Li₃AlGeO₅ (Pna2₁) was studied in DFT (r2SCAN), where its elastic constant C11 equals 162 GPa, its elastic constant C12 equals 58.1 GPa, its elastic constant C13 equals 49.7 GPa, its elastic constant C22 equals 137 GPa, its elastic constant C23 equals 49.4 GPa and its elastic constant C33 equals 157 GPa.
Within r²SCAN with spin–orbit coupling, positive charge carriers (holes) in As₂Te₃O₁₁ (P-1) is found to have a S (600 K, doping 1e+18 cm⁻³) of 731 uV/K, a S (600 K, doping 1e+19 cm⁻³) of 533 uV/K, a S (600 K, doping 1e+20 cm⁻³) of 336 uV/K and a S (600 K, doping 1e+21 cm⁻³) of 151 uV/K.
TaNb2Zn (P4/mmm) was studied in DFT (r2SCAN), where its L* equals 81, its a* equals 0.00, its yellowness (b*) equals 3 and its CIELAB chroma equals 3.
RbNaMg2As2 (P4mm) was studied in PET-OMat-S (machine-learned potential), where its average volume per atom equals 28 Å3/atom.
Within r²SCAN with spin–orbit coupling, the calcium palladium germanide Ca₂Pd₃Ge (R-3m) (remark: The undoped crystal's own electrons and holes change the coefficient by 10 μV/K or more up to 10²¹ per cm³ at 300 K, up to 10²¹ at 600 K and up to 10²¹ at 900 K, and the second set's often at heavier doping and lower temperature too. Those values, of which some even have their sign reversed, hang on the overlap, and on giving electrons and holes the same relaxation time) is found to have an intrinsic Seebeck coefficient at 300 K of -8 uV/K, an intrinsic Seebeck coefficient at 600 K of -13 uV/K and an intrinsic Seebeck coefficient at 900 K of -17 uV/K.
Within r²SCAN+U, perovskite Mn₂CrSbO₆ (for T = 300 K) is found to have a phonon frequency below which 50% of the heat is carried of 64 1/cm and a phonon frequency below which 90% of the heat is carried of 262 1/cm.
Within DFT (r2SCAN), YNi₂Al₃ intermetallic (P6/mmm) is found to have an incompressibility of 123 GPa.
Within DFT (r2SCAN), TiTa₅Ir₂ intermetallic (P-4m2) is found to have an incompressibility of 247 GPa.